Calculated properties

r2SCAN meta-GGA gives NiAs-type ScTe (P63/mmc) a plasma energy of 3.1 eV, a root mean square Fermi speed of 0.38 ×10⁶ m/s, a states of both spins at Fermi level of 0.67 per eV per atom, an electron phonon coupling lambda of 0.34, a transport electron phonon coupling of 0.38 and a phonon energy below which half of the transport coupling lies of 15 meV. r2SCAN meta-GGA gives V3Sn (#223) a sunlight absorbed by an opaque piece of 44 %, a daylight through a 10 nm film of 17 % and a mean interband ε2 from 800 to 2500 nm of 39. HSE06 hybrid DFT gives AuPbTeF (#129) (on the lattice of AgPbTeF) a calculated smallest direct gap of 1.595 eV. r2SCAN+rVV10 gives Sb(0001) on TaN(10−11) (ε-TaN structure) a work of separation of 1.15 J/m², a work of adhesion (at most twice the metal's surface energy) of 0.60 J/m², a contact angle of 0 degrees and a spacing of 2.00 Å.